r2SCAN+rVV10 gives Bi2YbO4 [#11] a heat of formation of -1.94 eV/atom. r2SCAN+rVV10 gives Ti2Sr3BaGe2O12 [#123] a heat of formation of -3.02 eV/atom. r²SCAN predicts that NdIr3B2 [P6/mmm] has a heat of formation of -0.71 eV/atom. LDA predicts that GaSnMo6 [#123] (remark: doubtful: it includes the strain energy of another functional's geometry) has a heat of formation of 0.17 eV/atom. r²SCAN predicts that Mg3SrSi3 [#63] has a heat of formation of -0.32 eV/atom. r²SCAN predicts that La4N [Pm-3m] has a heat of formation of -0.54 eV/atom. r2SCAN+U gives Na2Ni3P2O10H2 [#12] a heat of formation of -1.94 eV/atom. PET-MAD-S 1.6 (machine-learned potential) predicts that Cs2Ca2H2Cl3F [Fmmm] has a heat of formation of -2.09 eV/atom. r²SCAN predicts that Ni2PtRu3W2 [#69] has a heat of formation of -0.05 eV/atom. GGA-PBEsol predicts that In3BN2P2 [Pm] has a heat of formation of -0.04 eV/atom. r²SCAN gives SnNb2B3 [#71] a heat of formation of -0.63 eV/atom. r²SCAN predicts that ZnAu3La2 [#69] has a heat of formation of -0.82 eV/atom. rVV10 gives AuIn2 [Fm-3m] a heat of formation of -0.22 eV/atom. Measurements on it find a formation enthalpy of -18 kcal/mol (298.15 K). r²SCAN predicts that NbTi2NiN5 [#12] has a heat of formation of -1.11 eV/atom. optB88-vdW predicts that RuTa5 [#65] (remark: doubtful: it includes the strain energy of another functional's geometry) has a heat of formation of -0.19 eV/atom. r²SCAN gives CuPt2Rh2 [#12] a heat of formation of -0.05 eV/atom.